Q: What does r2SCAN give for Mg2Ti3O8 in P63mc?
A: The electron mass (in the ab plane) is 1.9 m_e.

Q: What does r2SCAN give for Sr3Au4Ga4 in Immm, #71 (remark: metallic, and in good metals electrons carry most of the heat)?
A: The bulk over shear modulus is 3.02, the longitudinal sound speed is 3.27 km/s, the transverse sound speed is 1.57 km/s, the mean sound speed is 1.76 km/s, the Debye temperature is 183 K and the minimum lattice thermal conductivity is 0.43 W/(m K).

Task: estimate the PBEsol result for Na2Ga2O2SSe in Pm (-1% biaxial strain in the (001) plane).
Answer: lowest optical phonon at the zone centre (negative if imaginary) 71.22 cm⁻¹, mean electronic relative permittivity 4.071 and long-wavelength refractive index (mean over directions) 2.018

Q: What does r2SCAN give for BeGeAsP in I212121, #24 (calculated at 600 K)?
A: The lattice thermal conductivity (a) is 21 W/(m K), the lattice thermal conductivity (b) is 21 W/(m K) and the lattice thermal conductivity (c) is 20 W/(m K).

Q: What does HSE06 give for BaPbHf2O6 in Cm, #8?
A: The highest zone-centre vibration of the computed cell is 638.6 cm⁻¹.

Task: estimate the r2SCAN+rVV10 result for Rb2CuCrSe4 in Fddd.
Answer: formation energy -0.86 eV per atom

Q: What does r2SCAN with HSE06 band edges give for N on As's site in FeAs4 in C2221 (site 8c at 0.22 0.48 0.7, in the growth that favours it most)?
A: The formation energy with Fermi level at valence band top (charge +1) is 2.29 eV, the formation energy with Fermi level at valence band top (charge 0) is 3.02 eV, the formation energy with Fermi level at valence band top (charge -1) is 4.09 eV and the formation energy with Fermi level at valence band top (charge -2) is 6.21 eV.

Task: estimate the r2SCAN result for ScNiC2 in P4/nmm, #129.
Answer: volume 10.2 Å³ per atom

Task: estimate the r2SCAN+rVV10 with HSE06 band edges result for a Cu (100) contact to BaNb2O6 (010) (remark: this method failed a lab check: a barrier's change between two metals on one substrate).
Answer: electron barrier 0.320 eV and hole barrier 4.02 eV

Q: What does r2SCAN+U give for Na2BaCoV2O8 in P-3, #147?
A: The effective density of valence states at 300 K is 9.8e+19 per cm³, the distance to the next valence band of its spin is 0.10 eV and the distance to the valence top of the other spin is 0.54 eV.

Q: What does r2SCAN give for LuTaRu4Sn2 (103) in I41/amd, #141?
A: The work function is 3.99 eV.

Task: estimate the r2SCAN result for Mg3PdPt in Cmcm.
Answer: mean Bader basin volume (Mg) 6.2 Å³, mean Bader basin volume (Pd) 29.7 Å³ and mean Bader basin volume (Pt) 35.1 Å³